{"formula": "ordered Mg0.8Hg0.2S(100) surface", "sg": "Cmc21", "xc": "band alignment in G0W0 (on r²SCAN's bands)", "surface ionisation energy by G0W0 at the most stable face [eV]": 7.69, "surface electron affinity by G0W0 [eV]": 3.69}
{"formula": "TlAlTe2(110) surface", "sg": "I4/mcm", "xc": "band alignment in G0W0 (on r²SCAN's bands)", "remark": "about 1.1 eV more on a face of like energy", "surface ionisation energy by G0W0 at the most stable face [eV]": 5.28, "surface electron affinity by G0W0 [eV]": 3.86}
{"formula": "La3AlO6(110) surface", "sg": "Cmc21", "xc": "G₀W₀@r²SCAN, with the vacuum from r²SCAN", "surface ionisation energy by G0W0 at the most stable face [eV]": 6.09, "surface electron affinity by G0W0 at the most stable face [eV]": -0.77}